Calculated properties

Task: estimate the r2SCAN+SOC result for tetragonal Ga2In (I41/amd).
Answer: density of states within about 0.4 eV of the Fermi level 0.412 states/eV per atom

Q: What does r2SCAN give for a C-on-N substitution (C_N) (site 3 of 6) in monoclinic Zr2Hf2N3 (Cm) (site fraction 1/18) (remark: doubtful: this method may have relaxed the cell to another structure than the given one)?
A: The density of states within about 0.4 eV of the Fermi level is 0.419 states/eV per atom.

Task: estimate the HSE06 result for ZrMo2S8 (C2/m).
Answer: density of states within about 0.4 eV of the Fermi level 0.065 states/eV per atom

Task: estimate the LDA (VWN) result for tetragonal Al2YLa (I4/mmm).
Answer: density of states within about 0.4 eV of the Fermi level 0.504 states/eV per atom

Task: estimate the HSEsol result for 4Hb-TaS2 (P63/mmc).
Answer: density of states within about 0.4 eV of the Fermi level 0.432 states/eV per atom

Q: What does MS2 give for tetragonal WTaN (P4/nmm)?
A: The density of states within about 0.4 eV of the Fermi level is 0.263 states/eV per atom.

Task: estimate the r2SCAN+rVV10 result for a neutral Cu vacancy defect (Vac_Cu) (next to 4 Ag and 7 Cu) in monoclinic Cu7Ag2 (C2/m) (periodic cell with 27 atoms).
Answer: density of states within about 0.4 eV of the Fermi level 0.288 states/eV per atom

Q: What does r2SCAN give for a Si-on-Ge substitution (Si_Ge) (3-fold site) in monoclinic Pt2La2Ge3 (P21/m) (site fraction 1/12)?
A: The density of states within about 0.4 eV of the Fermi level is 0.403 states/eV per atom.

Q: What does rMS-RPBEl give for a neutral H interstitial in HfTiAl2 (P4/mmm) (32-atom cell)?
A: The density of states within about 0.4 eV of the Fermi level is 0.720 states/eV per atom.

Task: estimate the v2-sregTM result for orthorhombic AlAg14Mg (Amm2) (remark: doubtful).
Answer: density of states within about 0.4 eV of the Fermi level 0.308 states/eV per atom

Task: estimate the HSE06 result for trigonal PbFe2Ca3O9 (P-3m1).
Answer: density of states within about 0.4 eV of the Fermi level 0.067 states/eV per atom, spin polarisation near the Fermi level 49.92 % and largest spin moment on one atom 2.962 μB

Q: What does PBEsol+SOC give for CuNi (P-3m1) (2 + 2 superlattice)?
A: The density of states within about 0.4 eV of the Fermi level is 1.134 states/eV per atom, the largest spin moment on one atom is 0.375 μB and the largest orbital moment on one atom, in size is 0.032 μB.

Task: estimate the HSE06 result for Ba3CaIr2Ag2N2 (Fmmm).
Answer: density of states within about 0.4 eV of the Fermi level 0.340 states/eV per atom, highest zone-centre vibration of the computed cell 826.4 cm⁻¹ and energy of mixing from Ba2IrAgN and Ca2IrAgN in the P4/mmm structure 41.95 meV/atom

Q: What does N12 give for tetragonal Ni2PtCo5 (I4/mmm)?
A: The density of states within about 0.4 eV of the Fermi level is 1.163 states/eV per atom, the spin polarisation near the Fermi level is -63.06 %, the largest spin moment on one atom is 1.723 μB and the energy of mixing from Co3Ni and Pt3Ni in the Pm-3m structure is -8.114 meV/atom.

Q: What does TASK give for Pt4Au2Se3S3 (P3m1)?
A: The density of states within about 0.4 eV of the Fermi level is 0.259 states/eV per atom.

Task: estimate the rev-vdW-DF2 result for hexagonal VMo3S8 (P-6m2) (-1.5% isotropic strain within the (0001) plane).
Answer: density of states within about 0.4 eV of the Fermi level 0.200 states/eV per atom, spin polarisation near the Fermi level -7.24 %, largest spin moment on one atom 0.527 μB, energy relative to the unstrained cell 6.902 meV/atom and mean in-plane stress, positive in tension -4.089 GPa